DFT results

crystal & space group & functional & result \\
\hline
Rb$_{2}$SbSeCl$_{5}$ & I4mm, tetragonal & LDA & conventional cell volume 468.7 Å³; number of formula units Z 2 \\
Mn$_{2}$IrCo$_{2}$PdAl$_{2}$ & Pmmm, orthorhombic & GGA-PBEsol & cell volume V (8 atoms) 100.9 Å³ \\
CdSiGeO5 & C2/c & MACE-MPA-0 (machine-learned potential) & volume of the unit cell (32 atoms) 352.7 Å³ \\
C$_{3}$F$_{3}$BrN$_{2}$S$_{3}$ & P2$_{1}$/m, monoclinic & r2SCAN+D3(BJ) & cell volume (24 atoms) 438.1 Å³; volume per atom 18.25 Å³ \\
LuNaSSe & I4$_{1}$md, tetragonal & MACE-MPA-0 (machine-learned potential) & unit cell volume (Z = 4) 367.2 Å³; volume per atom 22.95 Å³ \\
HfSnO$_{3}$ & R3m, rhombohedral & r2SCAN+rVV10 & unit cell volume (hexagonal axes) 213.2 Å³; number of atoms in the cell 15; volume per atom 14.21 Å³ \\
TiBeH & P4/nmm, tetragonal & r²SCAN & cell volume V 55.08 Å³; number of atoms in the cell 6 \\
Li$_{3}$DyY$_{2}$S$_{6}$ & C2/m, monoclinic & r²SCAN & cell volume V (24 atoms) 489.6 Å³ \\
Fe2Pd8Sn & C2/m & r²SCAN & conventional cell volume 329.8 Å³; number of formula units Z 2 \\
LiLaHfTiO$_{6}$ & F-43m, cubic & GGA-PBE & conventional cell volume 508.5 Å³; number of atoms in the cell 40 \\
YTaCo$_{4}$B$_{4}$ & P4/mmm, tetragonal & r²SCAN & cell volume V (Z = 1) 105.5 Å³ \\
NaYbS$_{2}$ & R-3m, rhombohedral & GGA-PBE & volume of the unit cell (hexagonal axes, Z = 3) 265.3 Å³ \\
Ni$_{8}$P$_{2}$S & C2/m, monoclinic & r²SCAN & conventional cell volume (Z = 2) 240.2 Å³ \\
Ni$_{2}$CuAl & Fm-3m, cubic & GGA-PBEsol & cell volume (16 atoms) 179.2 Å³; volume per atom 11.20 Å³ \\
CaMn$_{2}$Ga$_{2}$C & P4/mmm, tetragonal & r²SCAN & conventional cell volume 91.68 Å³; number of atoms in the cell 6 \\
Mo$_{3}$Rh & Pm-3n, cubic & PET-OMat-S (machine-learned potential) & volume of the conventional unit cell (Z = 2) 123.1 Å³ \\
CSiO$_{4}$ & P-3m1, trigonal & GGA-PBEsol & unit cell volume 165.1 Å³; number of atoms in the cell 12 \\
HfSiCSn & Pmm2, orthorhombic & GGA-PBEsol & volume of the conventional unit cell 71.56 Å³; number of formula units Z 1; volume per atom 17.89 Å³ \\
CaMg$_{2}$Hg$_{2}$ & I4/mmm, tetragonal & r2SCAN+rVV10 & cell volume V (10 atoms) 243.4 Å³; volume per atom 24.34 Å³ \\
MgPtCu$_{2}$ & P4/mmm, tetragonal & WC & unit cell volume (Z = 1) 53.64 Å³ \\
RbNaS$_{3}$ & Cmc2$_{1}$, orthorhombic & revTPSS & volume of the unit cell (20 atoms) 572.0 Å³; volume per atom 28.60 Å³ \\
SnTiO$_{3}$ & P2$_{1}$/m, monoclinic & GGA-PBEsol & volume of the conventional unit cell 141.5 Å³; number of atoms in the cell 10; volume per atom 14.15 Å³ \\
In$_{2}$GaP$_{3}$ & Imm2, orthorhombic & GGA-PBEsol & cell volume V (Z = 2) 282.0 Å³ \\
YTlS$_{2}$ & R-3m, rhombohedral & PET-OMAD-S (machine-learned potential) & unit-cell volume (hexagonal axes, Z = 3) 300.4 Å³ \\